1. Ag6TaVS8 (space group P-4m2, no. 115): r2SCAN+rVV10 and r2SCAN maximum longitudinal piezoelectric coefficient e_33* 0.05 C m⁻², longitudinal piezoelectric d constant maximised over direction 4.6 pC/N, largest shear component of the piezoelectric strain tensor 8.0 pC/N, magnitude of the hydrostatic piezoelectric coefficient d_h 0.0 pC/N, longitudinal piezoelectric g constant maximised over direction 94.7 mV m/N, largest squared thickness coupling factor 0.2 %
2. Ti3CoNi2 (space group P-3m1, no. 164): DFT (r2SCAN) worst-axis ρ_0λ 16.7 ×10⁻¹⁶ Ω m², spin polarisation of the current -8 %